First-principles data

HSE06 predicts that Ba2MgO3 in P-3m1 has a calculated band gap of 3.48 eV.